{"compound": "SrCa3O4", "space_group": "C2/m", "system": "(31-1) surface", "method": "the study of adsorption in HSE06+D4 (starting from r2SCAN's structures)", "adsorption energy of F by HSE06+D4 [eV]": 0.927}